Calculated properties

r²SCAN predicts that YHf5N6 [C2/m] has a fraction of daylight transmitted by a 10-nm-thick film of 70 %, a spectral width of the hyperbolic regime of 0.00 eV and an interband ε_2 averaged over 800–2500 nm of 7.6. r2SCAN+rVV10 gives C4H13Cl2N5O2 [C2/c] an oxygen electric field gradient (V_zz) of -12.7 ×10²¹ V/m², an O-site field-gradient asymmetry parameter of 0.89, an O quadrupolar coupling constant C_Q (absolute value) of 7.88 MHz, a highest nuclear quadrupole resonance frequency of oxygen of 2.12 MHz, a chlorine electric field gradient (V_zz) of -1.27 ×10²¹ V/m² and a Cl-site field-gradient asymmetry parameter of 0.65. r²SCAN predicts that TbAg2In [Fm-3m] has an average Bader volume of Tb of 17.1 Å³, an average Bader volume of Ag of 22.2 Å³ and an average Bader volume of In of 22.4 Å³. HSE gives LiMg3Ti7SiO16 [P1] a ρ of 3.85 g/cm3 and an energy relative to competing phases of 33 meV/atom.